Simulation summary

BaRu$_2$O$_8$ (C2/m), (010) surface
functional: r²SCAN
work function: 5.9 eV

ordered GaAs$_{0.75}$P$_{0.25}$ (Amm2)
functional: HSE06
mean atomic volume: 24 Å^3/atom